Compound	Symmetry	System	Functional	Remark	Result	experimental value
Ag₈CaCd₂Ge₄MnSe₈Te₈	C2, No. 5	-	r2SCAN+rVV10	-	mean atomic volume 28.7 Å³ per atom	-
cupric metaphosphate	C2/c, No. 15	-	DFT-r2SCAN	without LO-TO splitting	highest Γ-point phonon frequency 1325 1/cm	-
L21 AlRu₂Ti	-	-	DFT-HSE06	-	heat of formation -0.97 eV/atom	-
Pd5Pt6Ag	Immm	-	DFT-r2SCAN	-	bandgap calculated with spin–orbit coupling (SOC) 0.00 eV	-
Fe₄NbSi₂	P4₂/mnm, No. 136	-	DFT-r2SCAN	-	calculated band-gap energy 0.00 eV	-
La2RhAs2	P63/mmc	-	r2SCAN+rVV10	-	reflection dip wavelength λ_dip 440 nm; minimum reflectance of the dip 31 %	-
α-VO(SO4)	P4/n	-	the RPA on formation and cohesion (on r2SCAN's orbitals)	from bcc V and O2 molecules	E_f (RPA) -1.833 eV/atom	VO(SO4) (phase not stated): formation enthalpy = -312.5 kcal/mol (298 K)
Pa2ZnAl3	P63/mmc	-	DFT-r2SCAN	-	net spin moment 0.20 μB/atom	-
InNp₃Rb₃S₈	R-3m, No. 166	-	r2SCAN+rVV10	-	local magnetic moment on Np 3.43 μB	-
Y5Si2Te2	Cmce	-	DFT-r2SCAN	-	total magnon bandwidth W_mag 100 meV	-
Cu₂Hf₃	I4/mmm, No. 139	under 4 GPa pressure	DFT-PBEsol	-	frequency of the lowest Γ-point optical mode (negative values denote imaginary frequencies) 88.77 1/cm	-
Pt₃Rh	Pm-3m, No. 221	under 2 GPa pressure	DFT-r2SCAN	-	DOS within ~0.2 eV of E_F 1.725 states/eV per atom	-
F₆O₂Rh	P-1, No. 2	-	r2SCAN+rVV10	-	occupation n_4d per Rh atom 6.2; Rh 4d-band center vs. E_F (occupied states) -5.62 eV; occupation n_2p per O atom 3.5; O 2p-band center vs. E_F (occupied states) -5.73 eV; occupation n_2p per F atom 5.4; F 2p-band center vs. E_F (occupied states) -3.41 eV	-
Au₅Cu₂In	I4/mmm, No. 139	-	DFT-r2SCAN	-	interband imaginary permittivity ε″ at 3 eV 8.8; interband imaginary permittivity ε″ at 5 eV 5.0	-
MnGa2TeS3	P1	-	DFT-r2SCAN	-	elastic tensor component C44 33.7 GPa; elastic tensor component C55 33.5 GPa; elastic tensor component C66 28.5 GPa; elastic tensor component C14 2.6 GPa; elastic tensor component C15 -5.6 GPa; elastic tensor component C16 4.9 GPa	-
PbFCl-type LaSF(001) covered by hexagonal YGa₂(10-11)	-	-	r2SCAN+rVV10	-	shortest interatomic distance across the interface 2.53 angstrom; interface dipole barrier -0.31 eV	-
niobium monoarsenide	I4₁md, No. 109	-	DFT-r2SCAN	-	heat of formation -0.80 eV/atom	-
Ca4Ce3NpN8	R-3m	-	DFT-r2SCAN	-	occupation n_5f per Np atom 3.8; Np 5f-band center vs. VBM (occupied states) -0.72 eV; occupation n_2p per N atom 4.2; N 2p-band center vs. VBM (occupied states) -2.16 eV	-
Ag₃In	P-6m2, No. 187	-	rSCAN	-	DOS within ~0.2 eV of E_F 0.245 states/eV per atom	-
CrO₄Sr₂	Pnma, No. 62	-	r2SCAN+U	-	ΔE_hull 27 meV/atom; theoretical density 4.64 g/cc	-
Ni₄Sb₃Sr₂Zn	P-4m2, No. 115	-	DFT-r2SCAN	-	interband imaginary permittivity ε″ at 0.5 eV 36; interband imaginary permittivity ε″ at 0.75 eV 27; interband imaginary permittivity ε″ at 1 eV 23; interband imaginary permittivity ε″ at 1.25 eV 18; interband imaginary permittivity ε″ at 1.5 eV 16; interband imaginary permittivity ε″ at 2 eV 12	-
TaRhPt2	P4/mmm	-	DFT-r2SCAN	-	heat of formation -0.72 eV/atom	-
interface of Cd₀.₀₆₂₅Mg₀.₉₃₇₅S₀.₇₅Te₀.₂₅ with CdS (substrate: InP(001))	-	-	HSE06 + SOC	-	barrier height for electrons going from Cd₀.₀₆₂₅Mg₀.₉₃₇₅S₀.₇₅Te₀.₂₅ to CdS -1.281 eV; barrier height for holes going from Cd₀.₀₆₂₅Mg₀.₉₃₇₅S₀.₇₅Te₀.₂₅ to CdS 0.399 eV; calculated bandgap of Cd₀.₀₆₂₅Mg₀.₉₃₇₅S₀.₇₅Te₀.₂₅ 2.974 eV; calculated bandgap of CdS 2.092 eV	-
Cl₈Cs₃Fe₂Tl	C2, No. 5	-	r2SCAN+U+rVV10	-	occupation n_5p per Cs atom 6.0; Cs 5p-band center vs. VBM (occupied states) -7.32 eV; occupation n_6s per Tl atom 1.9; Tl 6s-band center vs. VBM (occupied states) -3.67 eV; occupation n_6p per Tl atom 0.8; occupation n_3d per Fe atom 6.2	-